Q: What does r2SCAN+rVV10 give for a (10-11) slab of Mo2Tc (#164)?
A: The surface energy is 3.4 J/m².

Task: estimate the r2SCAN+U result for CaNiPt3O8 (#166) (at a temperature of 600 K).
Answer: lattice thermal conductivity within one 100 nm grain (a) 8.9 W/(m K), lattice thermal conductivity within one 100 nm grain (b) 8.9 W/(m K) and lattice thermal conductivity within one 100 nm grain (c) 1.4 W/(m K)

Q: What does SevenNet-0+D3(BJ) (machine-learned potential) give for La2ScAlO6 (C2/m)?
A: The bulk modulus is 164 GPa.

Q: What does r2SCAN give for YAg4Al2 (#139)?
A: The bulk modulus is 102 GPa.

Q: What does r2SCAN with HSE06 band edges give for an O vacancy in Sr6SnO8 (#225) (24e site (0.21, 0, 0)) (remark: further charges may be stable)?
A: The emission width at 300 K (hole capture at charge +1) is 0.58 eV.

Q: What does r2SCAN give for Ti4VPd (#12)?
A: The plasma frequency is 2.90 eV, the rms Fermi velocity is 2.90 ×10⁵ m/s, the resistivity times mean free path is 18.1 ×10⁻¹⁶ Ω m², the lowest plasma frequency is 2.37 eV, the highest plasma frequency is 3.33 eV and the resistivity times mean free path along best axis is 14.2 ×10⁻¹⁶ Ω m².

Task: estimate the r2SCAN+U result for NiSeO2 (P1).
Answer: mean on site force constant (Ni) 161 N/m, mean on site force constant (Se) 316 N/m and mean on site force constant (O) 204 N/m

Q: What does r2SCAN give for NbCoNi4 (#216)?
A: The site moments (Nb) is -0.22 μB, the site moments (Co) is 1.81 μB and the site moments (Ni) is 0.21 μB.

Task: estimate the r2SCAN result for LaAsO3 (#11).
Answer: highest polar longitudinal frequency 762 cm-1

Task: estimate the Boltzmann equation in r2SCAN result for stannite Cu2HgSiTe4 (temperature: 300).
Answer: mean lattice thermal conductivity at 300 K by the Boltzmann equation in r2SCAN 2.54 W/(m K), lattice thermal conductivity in its worst direction at 300 K by the Boltzmann equation in r2SCAN 2.18 W/(m K), ratio of the best direction's lattice thermal conductivity to the worst's at 300 K by the Boltzmann equation in r2SCAN 1.25, mean width of the phonons, as a share of their frequency, at 300 K by the Boltzmann equation in r2SCAN 2.34 % and share of the lattice thermal conductivity that is tunnelling between modes at 300 K by the Boltzmann equation in r2SCAN 3.17 %

Task: estimate the r2SCAN+rVV10 result for C14H18BrNO3S (P-1).
Answer: electron mass (at 16° from [110]) 6.1 m_e and electron mass (at 5° from [1−10]) 8.7 m_e

Task: estimate the r2SCAN result for CaPdF4 (#140).
Answer: electron Frohlich coupling 4.92, electron polaron binding 267 meV and mean longitudinal polar phonon 51 meV